First-principles data

1. TlVO$_3$ (thallium(I) metavanadate) (Pbcm): r2SCAN (remark: without LO-TO splitting) highest-frequency Γ mode without LO–TO splitting 977 cm⁻¹